Calculated properties

LaPd5Ga7 in Imm2 by r2SCAN → formation energy -0.61 eV/atom
C8H20AuF6N4P in C2/m by r2SCAN+rVV10 → formation energy -0.64 eV/atom
Sc2Ir in Fd-3m by r2SCAN → formation energy -0.81 eV/atom
AgCoLi2H6 in P-3m1 by r2SCAN → formation energy -0.20 eV/atom
La3NS3 in Pnma by HSE06 → formation energy -2.24 eV/atom
Ga2ZnBa6 in Immm by r2SCAN → formation energy -0.21 eV/atom
PdIrCaGe2 in I-4m2 by r2SCAN → formation energy -0.69 eV/atom
AuCo7 in Fm-3m by revTPSS (remark: doubtful: it includes the strain energy of another functional's geometry) → formation energy 0.15 eV/atom
Cu2BiKS3 in P-1 by r2SCAN → formation energy -0.59 eV/atom
AgTe in C2/m by r2SCAN+rVV10 → formation energy -0.03 eV/atom
GaAgP2Se4S2 in C2 by r2SCAN+D3(BJ) → formation energy -0.34 eV/atom
MgBiS2I in C2/m by PBEsol → formation energy -0.89 eV/atom
CuRh2Y2 in C2/c by r2SCAN → formation energy -0.65 eV/atom
TiZr2Hf2C3N2 in P-6m2 by r2SCAN → formation energy -1.34 eV/atom
BiNiZr in F-43m by r2SCAN → formation energy -0.37 eV/atom
RuTiSr2O6 in I4/m by SevenNet-l3i5 (machine-learned potential) → formation energy -2.47 eV/atom
NiMn2 in I41/amd by r2SCAN → formation energy -0.16 eV/atom
AlMg11Ca17 in Cm by r2SCAN → formation energy -0.04 eV/atom
Pb7O4(BO3)Br3 in C2/c by revPBE+D3 → formation energy -1.28 eV/atom
Ba6SeS3Cl2 in C2/m by r2SCAN+rVV10 → formation energy -2.39 eV/atom
V4Ti2O9 in P-3c1 by r2SCAN+U → formation energy -2.79 eV/atom
AtBr2Cl in Cmc21 by PET-MAD-S 1.6+D3(BJ) (machine-learned potential) → formation energy -0.41 eV/atom
SnSe2 in R-3m by HSE06+D3(BJ) (remark: doubtful: it includes the strain energy of another functional's geometry) → formation energy -0.43 eV/atom; vs experimental value: SnSe2 (P-3m1): formation enthalpy = -124.7 kJ/mol (298 K)
RhSr in Cmcm by r2SCAN → formation energy -0.24 eV/atom